DFT results

According to PBEsol, TaTi3Si8 in #25 has a cell volume (Z = 1) of 168.7 Å³.
At the PET-OMat-S (machine-learned potential) level, CoPtGeSi in #26 shows a conventional cell volume of 114.0 Å³ and a number of atoms in the cell of 8.
According to EAM (force field), Co4NiAg3 in #65 has a conventional cell volume of 218.2 Å³ and a number of atoms in the cell of 16.
At the r2SCAN+rVV10 level, HfO(CO3) in #2 shows a volume of the unit cell (Z = 2) of 139.3 Å³.
At the PBEsol level, B2 NiGa shows a cell volume of 23.71 Å³ and a number of atoms in the cell of 2.
According to revPBE+D3, KB6 in #221 has a cell volume (7 atoms) of 73.57 Å³.
According to MACE-MPA-0 (machine-learned potential), KLaSn2O6 in #123 has a unit cell volume of 138.2 Å³ and a number of atoms in the cell of 10.
At the SevenNet-l3i5 (machine-learned potential) level, Cu6SbSn in #187 shows a volume of the unit cell of 116.9 Å³, a number of atoms in the cell of 8 and a volume per atom of 14.62 Å³.
According to r2SCAN+rVV10, YAuSe2 in #62 has a cell volume V of 422.9 Å³, a number of atoms in the cell of 16 and a volume per atom of 26.43 Å³.
At the LDA level, VHfS3Se in #156 shows a volume of the unit cell of 112.9 Å³ and a number of atoms in the cell of 6.
According to r²SCAN, Co3Sb in Cmcm has a conventional cell volume (Z = 4) of 226.2 Å³ and a volume per atom of 14.14 Å³.
At the PET-MAD-S 1.6 (machine-learned potential) level, Pb4SSeTe2 in #10 shows a cell volume of 252.6 Å³, a number of formula units Z of 1 and a volume per atom of 31.57 Å³.
At the PBEsol level, MgGa2S4 in #160 shows a volume of the unit cell (hexagonal axes, 42 atoms) of 806.3 Å³.
At the PET-OMat-S+D3(BJ) (machine-learned potential) level, CsAu in P-6m2 shows a cell volume V (2 atoms) of 92.35 Å³.
At the r²SCAN level, CsRb2As in #59 shows a volume of the unit cell of 315.4 Å³, a number of atoms in the cell of 8 and a volume per atom of 39.43 Å³.
According to PBEsol, Ca2La2Ru in P4/mmm has a cell volume V of 170.1 Å³ and a number of atoms in the cell of 5.
According to PET-MAD-S 1.6 (machine-learned potential), Pt2GeSi in #26 has a unit cell volume of 126.4 Å³ and a number of formula units Z of 2.
At the r²SCAN level, ScSiTe in P-3m1 shows a conventional cell volume (Z = 2) of 149.9 Å³.
According to PBEsol, zinc-blende CdSe in #216 has a cell volume (8 atoms) of 224.0 Å³.
According to SevenNet-0 (machine-learned potential), Ag4Cd2SiGeS8 in #6 has a unit-cell volume (16 atoms) of 374.1 Å³.
According to HSE06, BaPt2Au4 in #139 has a unit cell volume (Z = 2) of 278.0 Å³.
At the HISS level, SrInAlS4 in #125 shows a unit cell volume of 353.4 Å³, a number of formula units Z of 2 and a volume per atom of 25.24 Å³.
According to PET-MAD-S 1.6 (machine-learned potential), Ti2NbCo9 in #65 has a unit cell volume of 271.1 Å³, a number of formula units Z of 2 and a volume per atom of 11.29 Å³.
At the PBEsol level, Ca2SnSe2S in Imm2 shows a unit cell volume of 299.6 Å³, a number of atoms in the cell of 12 and a volume per atom of 24.97 Å³.